Computed values

r2SCAN+rVV10 run on ZnBe4Te5 (I-4, tetragonal) finished: cell volume = 468.8 Å³, number of formula units Z = 2